| crystal | symmetry | functional | remark | formation energy [eV per atom] |
|---|---|---|---|---|
| Ga2Al2N3P | Pmm2 | r²SCAN | - | -0.81 |
| Sc3In2YN6 | P-3m1 | r2SCAN+rVV10 | - | -1.44 |
| LaBiTc2O10 | P1 | r²SCAN | - | -1.89 |
| La6InPb3 | Pmm2 | PBEsol | - | -0.50 |
| MgGa2Hf2Se8 | P-3m1 | r2SCAN+rVV10 | - | -1.20 |
| CuAg3Bi2O6 | Pc | SevenNet-0 (machine-learned potential) | - | -0.64 |
| AlB3NP3 | Pm | LDA | doubtful: it includes the strain energy of another functional's geometry | -0.21 |
| La2Ni3PtSi2Ge2 | I212121 | HSE06 | - | -0.87 |
| YCo3Zn2 | P6/mmm | r²SCAN | - | -0.17 |
| Sr2Ni3IrAs4 | P-4m2 | r²SCAN | - | -0.68 |
| Ag2ScSn | P4/mmm | HSE06 | doubtful: it includes the strain energy of another functional's geometry | -0.30 |
| AuGeTe3 | C2/m | r2SCAN+rVV10 | - | 0.00 |